DFT results

AgScF4 in P2_1/c, no. 14
functional: r2SCAN shifted to the HSE06 gap
zero-frequency electronic refractive index: 1.58
high-frequency relative permittivity: 2.49
n at 589 nm: 1.59
long-wavelength birefringence: 0.055
birefringence at a wavelength of 589 nm: 0.059
Abbe number Vd: 57

Na3Th2PuN6 in C2/m, no. 12
functional: r2SCAN shifted to the HSE06 gap
zero-frequency electronic refractive index: 2.67
high-frequency relative permittivity: 7.12
n at 589 nm: 3.28
long-wavelength birefringence: 0.555
birefringence at a wavelength of 589 nm: 0.893
photon energy at which the direct absorption coefficient reaches 1 μm⁻¹: 1.98 eV

Co7(TeO3)4Br6 in C2/c, no. 15
functional: r2SCAN+U shifted to the HSE06 gap
zero-frequency electronic refractive index: 2.00
high-frequency relative permittivity: 3.98
n at 589 nm: 2.06
long-wavelength birefringence: 0.075
birefringence at a wavelength of 589 nm: 0.091
Abbe number Vd: 22

CsGaCl4 in Pnma
functional: r2SCAN+rVV10 shifted to the HSE06 gap
zero-frequency electronic refractive index: 1.65
high-frequency relative permittivity: 2.72
n at 589 nm: 1.67
long-wavelength birefringence: 0.014
birefringence at a wavelength of 589 nm: 0.014
Abbe number Vd: 48

Ba2AlF7 in C2/c, no. 15
functional: r2SCAN shifted to the HSE06 gap
zero-frequency electronic refractive index: 1.48
high-frequency relative permittivity: 2.18
n at 589 nm: 1.48
long-wavelength birefringence: 0.009
birefringence at a wavelength of 589 nm: 0.009
Abbe number Vd: 98

Ca8Bi4H2O in I4/mmm, no. 139
functional: r2SCAN+rVV10 shifted to the HSE06 gap
zero-frequency electronic refractive index: 2.96
high-frequency relative permittivity: 8.75
n at 589 nm: 3.63
long-wavelength birefringence: 0.063
birefringence at a wavelength of 589 nm: 0.177
photon energy at which the direct absorption coefficient reaches 1 μm⁻¹: 1.78 eV

C15H6CuN7S in Pmn2_1, no. 31
functional: r2SCAN+rVV10 shifted to the HSE06 gap
zero-frequency electronic refractive index: 1.96
high-frequency relative permittivity: 3.84
n at 589 nm: 2.24
long-wavelength birefringence: 0.041
birefringence at a wavelength of 589 nm: 0.366
photon energy at which the direct absorption coefficient reaches 1 μm⁻¹: 2.01 eV

LiFeN in Pnma, no. 62
functional: r2SCAN shifted to the HSE06 gap
zero-frequency electronic refractive index: 3.63
high-frequency relative permittivity: 13.2
n at 589 nm: 3.36
long-wavelength birefringence: 1.199
birefringence at a wavelength of 589 nm: 1.217
photon energy at which the direct absorption coefficient reaches 1 μm⁻¹: 0.86 eV

Cs2SrCdSb2 in Pmc2_1, no. 26
functional: r2SCAN+rVV10 shifted to the HSE06 gap
zero-frequency electronic refractive index: 3.06
high-frequency relative permittivity: 9.35
n at 589 nm: 3.81
long-wavelength birefringence: 0.069
birefringence at a wavelength of 589 nm: 0.448
photon energy at which the direct absorption coefficient reaches 1 μm⁻¹: 1.09 eV

Ba2InTiTe5 in Cmc2_1, no. 36
functional: r2SCAN+rVV10 shifted to the HSE06 gap
zero-frequency electronic refractive index: 2.86
high-frequency relative permittivity: 8.17
n at 589 nm: 3.59
long-wavelength birefringence: 0.113
birefringence at a wavelength of 589 nm: 0.565
photon energy at which the direct absorption coefficient reaches 1 μm⁻¹: 1.43 eV

MgZrO3 in R3c
functional: r2SCAN shifted to the HSE06 gap
zero-frequency electronic refractive index: 1.94
high-frequency relative permittivity: 3.75
n at 589 nm: 1.97
long-wavelength birefringence: 0.053
birefringence at a wavelength of 589 nm: 0.057
Abbe number Vd: 44

Ba4Cr2WMoO12 in R-3m
functional: r2SCAN+U shifted to the HSE06 gap
zero-frequency electronic refractive index: 2.41
high-frequency relative permittivity: 5.81
n at 589 nm: 2.69
long-wavelength birefringence: 0.003
birefringence at a wavelength of 589 nm: 0.405
photon energy at which the direct absorption coefficient reaches 1 μm⁻¹: 1.39 eV

ThPuO4 in R-3m, no. 166
functional: r2SCAN shifted to the HSE06 gap
zero-frequency electronic refractive index: 2.16
high-frequency relative permittivity: 4.65
n at 589 nm: 2.22
long-wavelength birefringence: 0.091
birefringence at a wavelength of 589 nm: 0.120
Abbe number Vd: 22

Cs2UI5Cl in I4mm
functional: r2SCAN+U shifted to the HSE06 gap
zero-frequency electronic refractive index: 1.87
high-frequency relative permittivity: 3.51
n at 589 nm: 1.94
long-wavelength birefringence: 0.026
birefringence at a wavelength of 589 nm: 0.031
photon energy at which the direct absorption coefficient reaches 1 μm⁻¹: 2.78 eV

silver(I) metaphosphate (AgPO3) in P2_1/c, no. 14
functional: r2SCAN shifted to the HSE06 gap
zero-frequency electronic refractive index: 1.74
high-frequency relative permittivity: 3.03
n at 589 nm: 1.76
long-wavelength birefringence: 0.055
birefringence at a wavelength of 589 nm: 0.059
Abbe number Vd: 50

güggenite (Cu2MgO3)
functional: r2SCAN shifted to the HSE06 gap
zero-frequency electronic refractive index: 2.35
high-frequency relative permittivity: 5.54
n at 589 nm: 2.53
long-wavelength birefringence: 0.783
birefringence at a wavelength of 589 nm: 1.028
Abbe number Vd: 9.0

KCrSeS in R3m, no. 160
functional: r2SCAN shifted to the HSE06 gap
zero-frequency electronic refractive index: 2.55
high-frequency relative permittivity: 6.51
n at 589 nm: 2.88
long-wavelength birefringence: 0.274
birefringence at a wavelength of 589 nm: 0.437
photon energy at which the direct absorption coefficient reaches 1 μm⁻¹: 2.50 eV

RbNaTiS3 in Cmcm, no. 63
functional: r2SCAN+rVV10 shifted to the HSE06 gap
zero-frequency electronic refractive index: 2.24
high-frequency relative permittivity: 5.02
n at 589 nm: 2.48
long-wavelength birefringence: 0.220
birefringence at a wavelength of 589 nm: 0.403
photon energy at which the direct absorption coefficient reaches 1 μm⁻¹: 2.46 eV

Sr2InAlS5 in Cmc2_1, no. 36
functional: r2SCAN shifted to the HSE06 gap
zero-frequency electronic refractive index: 2.28
high-frequency relative permittivity: 5.18
n at 589 nm: 2.38
long-wavelength birefringence: 0.030
birefringence at a wavelength of 589 nm: 0.029
Abbe number Vd: 16

FrGeH3 in Pmn21
functional: r2SCAN+rVV10 shifted to the HSE06 gap
zero-frequency electronic refractive index: 2.03
high-frequency relative permittivity: 4.10
n at 589 nm: 2.15
long-wavelength birefringence: 0.023
birefringence at a wavelength of 589 nm: 0.027
photon energy at which the direct absorption coefficient reaches 1 μm⁻¹: 2.71 eV

Sr3BiP in Pm-3m, no. 221
functional: r2SCAN+rVV10 shifted to the HSE06 gap
zero-frequency electronic refractive index: 3.41
high-frequency relative permittivity: 11.7
n at 589 nm: 3.52
photon energy at which the direct absorption coefficient reaches 1 μm⁻¹: 0.51 eV
computed absorption threshold measured from the band-gap energy: 0.12 eV
photon energy at which the direct absorption coefficient reaches 10 μm⁻¹: 1.38 eV

Pb2MgSnCl8 in P2/m, no. 10
functional: r2SCAN+rVV10 shifted to the HSE06 gap
zero-frequency electronic refractive index: 2.01
high-frequency relative permittivity: 4.05
n at 589 nm: 2.09
long-wavelength birefringence: 0.049
birefringence at a wavelength of 589 nm: 0.048
Abbe number Vd: 18

K3NbO3S in P2_1/m, no. 11
functional: r2SCAN shifted to the HSE06 gap
zero-frequency electronic refractive index: 1.78
high-frequency relative permittivity: 3.16
n at 589 nm: 1.82
long-wavelength birefringence: 0.073
birefringence at a wavelength of 589 nm: 0.093
Abbe number Vd: 26

RbMnSb in P4/nmm
functional: r2SCAN+rVV10 shifted to the HSE06 gap
zero-frequency electronic refractive index: 2.78
high-frequency relative permittivity: 7.75
n at 589 nm: 3.54
long-wavelength birefringence: 0.241
birefringence at a wavelength of 589 nm: 0.586
photon energy at which the direct absorption coefficient reaches 1 μm⁻¹: 1.79 eV